First-principles data

According to BEEF-vdW, C5As4 [R3c] has a direction-averaged hole mass mh (harmonic mean) of 1.581 m₀. At the r2SCAN with HSE06 band edges level, As vacancy in CaMg(AsO4)F [C2/c] shows an ε(0/1-) − Ev of 3.60 eV, an Ec − ε(0/1-) of 2.72 eV, an ε(1-/2-) − Ev of 4.07 eV, an Ec − ε(1-/2-) of 2.25 eV, an ε(2-/3-) − Ev of 4.27 eV and an Ec − ε(2-/3-) of 2.05 eV. At the r2SCAN+rVV10 level, ML MoSe2 contacted by ZrN(100) shows a Wad (unrelaxed) of 1.04 J m-2, a height of the monolayer above the substrate surface of 2.99 Å, a work function Φ of the contact of 2.21 eV and a change in vacuum level upon adsorption of the 2D material of 1.90 eV. At the r²SCAN level, ScMgPt4Si2 [Amm2] shows a shear modulus of elasticity of 64.9 GPa, a modulus of elasticity in tension of 173 GPa, a Poisson coefficient of 0.33, a ρ of 12 g/cm3, a bulk modulus of 171 GPa and a universal anisotropy of 1.2. At the r2SCAN+rVV10 level, AgTeCl [C2/m] shows a Vzz(Ag) of 11.5 ×10²¹ V/m², a quadrupole asymmetry parameter for silver of 0.24, a Vzz(Te) of 39.0 ×10²¹ V/m², a quadrupole asymmetry parameter for tellurium of 0.59, a Vzz(Cl) of -7.53 ×10²¹ V/m² and a quadrupole asymmetry parameter for chlorine of 0.39. At the r²SCAN level, calcium borophosphate [P3121] shows a percentage lattice strain Δa/a at 1% volume dilatation of 0.34 and a Δc/c (%) per 1% ΔV/V of 0.33. According to PET-MAD-S 1.6 (machine-learned potential), PtN2 [Pa-3] (-0.8% biaxial strain in the (001) plane) has an average volume per atom of 9.2 Å³ per atom. According to r²SCAN, Ti4BC2 [Cmcm] has a ħω_p (intraband, unscreened) of 2.86 eV, a minimum unscreened ħω_p over polarizations of 2.23 eV, a lowest plasmon energy of 21.08 eV, a solar absorptance of an opaque sample of 49 %, a visible light transmittance of a 10 nm film of 26 % and an energy width ΔE of the hyperbolic window of 0.00 eV. At the r²SCAN level, MoAl3 [Immm] shows an interband imaginary permittivity ε″ at 3 eV of 25 and an interband imaginary permittivity ε″ at 5 eV of 17. According to r²SCAN, YbNi2P2 [I4/mmm] has a compression modulus of 143 GPa. At the PBEsol level, Mg5HgS4Te2 [P3m1] shows a compression modulus of 48 GPa. At the a learned potential, on a structure that the potential relaxed and DFT didn't level, LuZn2 [P63/mmc] shows a V_MLIP (MLIP-relaxed geometry, not DFT-relaxed) of 18.20 Å³ per atom, a formation energy from a machine-learning potential on its own relaxed structure without DFT relaxation of -0.333 eV atom⁻¹ and a machine-learned force field energy above the hull of competing phases (MLFF-optimised geometry, not optimised by DFT) of 40 meV/atom. At the r²SCAN level, orthorhombic barium disilicate shows a temperature coefficient of the band gap at 300 K of -1.57 meV/K, a zero-point renormalisation (ZPR) of Eg of -694 meV, a total bandgap shift (zero-point + thermal) at 300 K of -1005 meV, a band gap shift ΔEg at 300 K relative to 0 K of -311 meV and an average electronic dielectric constant of 2.60. At the r2SCAN+rVV10 level, non-crystalline Sb55Se19Te17As9 (remark: a learned potential made the glass) shows a mass density of 5.742 g/cm3, a modulus of elasticity in tension of 23.125 GPa, a mean coordination number (MCN) of 2.813, a mean bond distance of 2.794 Å and a formation energy of 0.007 eV atom⁻¹. At the PBEsol level, MgHg2Hf3Ti3Ag3 [Cmm2] (+1% uniaxial strain along [010]) shows an average volume per atom of 18.7 Å³ per atom. According to r2SCAN + spin-orbit coupling, n-type carriers in monoclinic arsenic telluride (remark: The undoped crystal's own electrons and holes change the coefficient by 10 μV/K or more up to 10¹⁸ per cm³ at 600 K and up to 10¹⁹ at 900 K, and the second set's often at heavier doping and lower temperature too. Those values hang on the gap, and on giving electrons and holes the same relaxation time. r2SCAN usually makes a gap too narrow. HSE06 gives these bands a gap of 0.58 eV) has a thermopower S with 1e+18 carriers/cm³ at 300 K of -379 uV/K, a thermopower S with 1e+19 carriers/cm³ at 300 K of -208 uV/K, a thermopower S with 1e+20 carriers/cm³ at 300 K of -102 uV/K and a thermopower S with 1e+21 carriers/cm³ at 300 K of -37 uV/K. According to r²SCAN, MnRu5Si4 [P4/mmm] has a Bader partial charge averaged over Mn sites of 0.72 e, a Bader partial charge averaged over Ru sites of -0.80 e and a Bader partial charge averaged over Si sites of 0.82 e. According to r2SCAN with HSE06 band edges, a Pd interstitial in CaPdP2O7 [Imma] (remark: further charges may be stable) has a ZPL of the conduction-band-to-defect transition (initial charge state +1) of 1.36 eV, a reorganization energy for electron capture by the q = +1 defect of 0.69 eV, a classical electron capture barrier ΔEb (initial charge +1) of 0.17 eV and an emission maximum assuming radiative electron capture by a center of charge +1 of 0.67 eV. According to PBEsol, ordered Si1.5Ge1.5N4 [R-3m] has a wavenumber of the lowest-lying optical phonon at the Brillouin zone centre (negative if imaginary) of 220.0 cm-1, an average high-frequency dielectric constant of 6.037, a directionally averaged long-wavelength refractive index of 2.457 and a linear birefringence (e-ray index minus o-ray index) of 0.047. At the r2SCAN+rVV10 with HSE06 band edges level, P63/mmc InGaO3(11-20) on I-42d CuGaSe2(101) shows a hole barrier from InGaO3 into CuGaSe2 of -2.40 eV and an electron barrier from CuGaSe2 into InGaO3 of -0.465 eV. At the HSE06 level, LuInSn2 [P4/nmm] shows an average volume per atom of 24.8 Å³ per atom. According to HSE06, Cu3TaTe2Se2 [Cmm2] has a calculated minimum direct band gap of 2.37 eV and a calculated band gap in the presence of spin-orbit coupling of 1.74 eV. According to r2SCAN + spin-orbit coupling, n-type carriers in BiAsSe3 [R3m] (remark: The undoped crystal's own electrons and holes change the coefficient by 10 μV/K or more up to 10¹⁸ per cm³ at 600 K and up to 10¹⁹ at 900 K, and the second set's often at heavier doping and lower temperature too. Those values hang on the gap, and on giving electrons and holes the same relaxation time. r2SCAN usually makes a gap too narrow. HSE06 gives these bands a gap of 0.46 eV) has a max. power factor/τ (T = 600 K) of 18 ×10¹⁰ W/(m K² s) and a max. power factor/τ (T = 900 K) of 40 ×10¹⁰ W/(m K² s). According to Boltzmann equation in r2SCAN+rVV10, GaIrSe3 [Pnma] (temperature: 300) has an average lattice thermal conductivity at 300 K (r2SCAN+rVV10) of 13.7 W m-1 K-1, a lattice contribution to the thermal conductivity along the least conducting axis at 300 K, calculated by solving the BTE with the r²SCAN functional of 5.46 W m-1 K-1, a lattice thermal conductivity anisotropy ratio κ_max/κ_min at 300 K (BTE, r2SCAN) of 5.50, an average phonon broadening relative to mode frequency at 300 K from the BTE with the r2SCAN functional of 0.47 % and a relative coherence contribution to the lattice thermal conductivity at 300 K (BTE, r2SCAN) of 0.56 %.